DFT results

hexagonal BeO in P6_3mc, No. 186, Si hopping between interstitial positions, wurtzite, charge state 0 by r²SCAN (remark: The test that the top is a first-order saddle didn't settle) → migration energy in the (0 0 1) plane 0.54 eV, upper bound on the 3D migration barrier 0.82 eV
MgO in Fm-3m, H migration by the interstitial mechanism, rock-salt, charge -1 by r²SCAN → migration barrier for 3D diffusion 0.92 eV
cubic Dy2O3, V_Dy migration, ion charge: 3, path: the easiest by HSE06 on a learned potential's paths → E_mig 2.56 eV
Ge in Fd-3m, H migration by the interstitial mechanism, diamond-cubic, charge -1 by r²SCAN → migration barrier for 3D diffusion 0.60 eV
HfO2, migration of the Ti_Hf–V_Hf pair, monoclinic, charge state -4 by r²SCAN (remark: this method missed its lab check) → energy barrier to migration along [0 0 1] 2.37 eV
tetragonal Ba2Bi2OSr2 in I4/mmm, No. 139, Ba hopping between interstitial positions, ion charge: 2, path: the easiest by r2SCAN+rVV10 on a learned potential's paths → E_mig 1.04 eV
cubic AlAs in F-43m, No. 216, migration of the Hf_Al–V_Al pair, zinc-blende, charge state -2 by HSE → migration barrier for 3D diffusion 1.89 eV, maximum saddle-point energy of jumps in which the solute moves 0.52 eV
hexagonal AlN in P6_3mc, No. 186, Ga hopping between interstitial positions, wurtzite, charge state +1 by r²SCAN → migration energy in the (0 0 1) plane 0.33 eV, upper bound on the 3D migration barrier 1.92 eV
AsB, Ti hopping between interstitial positions, zinc-blende, charge state 0, unpaired electrons: 2 by r²SCAN (remark: this method missed its lab check) → activation energy for 3D migration 2.93 eV
trigonal GeO2 in P3_121, No. 152, W hopping between interstitial positions, α-quartz, charge state +2 by r²SCAN (remark: r2SCAN's barrier changed by +0.51 eV from the smaller supercell to the larger, so it may not be converged in the cell's size; In r2SCAN a form with the displaced host atom further from the guest, or the host further rearranged, lies up to 0.1 eV below the lowest compact form) → migration energy (Em) parallel to [0 0 1] 1.77 eV, upper bound on the 3D migration barrier 2.35 eV
GaSb, Li migration by the interstitial mechanism, zinc-blende, charge +1 by RPA+ on r2SCAN's orbitals → activation energy for 3D migration 0.39 eV
cubic Cu2O in Pn-3m, No. 224, F hopping between interstitial positions, cuprite, charge state -1 by HSE (remark: The lowest form's or the saddle's largest moves, in the smaller cell and then in HSE06, add up to over 0.8 Å, so HSE06's value is less sure) → migration barrier for 3D diffusion 0.23 eV
Al2O3, migration of the Hf_Al–V_Al pair, corundum, charge state -2 by r²SCAN (remark: this method missed its lab check) → diffusion barrier in the (0 0 1) plane 2.53 eV
tetragonal O2Zr in P4_2/nmc, No. 137, migration of the F_O–V_O pair, tetragonal, charge state +1 by r²SCAN (remark: At the highest saddle the closed shell isn't the lowest electronic state) → migration energy in the (0 0 1) plane 1.78 eV, maximum saddle-point energy of jumps in which the solute moves 1.78 eV, upper bound on the 3D migration barrier 2.17 eV
SiC, Fe migration by the interstitial mechanism, 4H, charge 0, unpaired electrons: 2 by RPA+ on r2SCAN's orbitals (remark: this method missed its lab check) → diffusion barrier in the (0 0 1) plane 2.13 eV
monoclinic O5Ta2 in C2/m, No. 12, V_O migration, ion charge: -2, path: the easiest by r2SCAN on a learned potential's paths → E_mig 1.27 eV